crystal	space group	method	result
C28H10F8Te4	P21/c	rVV10	unit cell volume 1237 Å³; number of atoms in the cell 100
B2NP	Pmm2	rev-vdW-DF2	volume of the unit cell (8 atoms) 100.3 Å³